Computed values

monolayer PtTe2 stacked on monolayer MoS2
functional: r2SCAN+rVV10
Eb: 16.13 meV Å⁻²
interfacial distance: 3.549 Å
interface dipole barrier: -0.096 eV

monolayer PtSSe stacked on monolayer arsenene
functional: r2SCAN+rVV10
Eb: 13.1 meV Å⁻²
interfacial distance: 3.58 Å
interface dipole barrier: 0.0529 eV

monolayer CdPSe3 stacked on monolayer WS2
functional: r2SCAN+rVV10
Eb: 15.11 meV Å⁻²
interfacial distance: 3.501 Å
interface dipole barrier: -0.046 eV

MoSSe on WTe2
functional: r2SCAN+rVV10
Eb: 17.5 meV Å⁻²
interfacial distance: 3.74 Å
interface dipole barrier: 0.0361 eV

monolayer GaGeTe stacked on monolayer PtSeTe
functional: r2SCAN+rVV10
Eb: 13.20 meV Å⁻²
interfacial distance: 3.90 Å
interface dipole barrier: -0.077 eV

MoSi2N4 on MoSe2
functional: r2SCAN+rVV10
Eb: 18.9 meV Å⁻²
interfacial distance: 3.39 Å
interface dipole barrier: -0.147 eV

monolayer PtSe2 stacked on monolayer SnSe2
functional: r2SCAN+rVV10
Eb: 13.77 meV Å⁻²
interfacial distance: 3.438 Å
interface dipole barrier: 0.054 eV

monolayer Mo0.25W0.75Te2 stacked on monolayer WSTe
functional: r2SCAN+rVV10
Eb: 17.7 meV Å⁻²
interfacial distance: 3.95 Å
interface dipole barrier: 0.0535 eV

monolayer HfNI stacked on monolayer HgI2
functional: r2SCAN+rVV10
Eb: 10.55 meV Å⁻²
interfacial distance: 3.773 Å
interface dipole barrier: -0.046 eV

SnS on PdSe2
functional: r2SCAN+rVV10
Eb: 18.88 meV Å⁻²
interfacial distance: 3.139 Å
interface dipole barrier: -0.196 eV

PbI2 on BiTeCl
functional: r2SCAN+rVV10
Eb: 8.27 meV Å⁻²
interfacial distance: 3.491 Å

monolayer PtSeTe stacked on monolayer HfNI
functional: r2SCAN+rVV10
Eb: 14.31 meV Å⁻²
interfacial distance: 3.88 Å
interface dipole barrier: 0.103 eV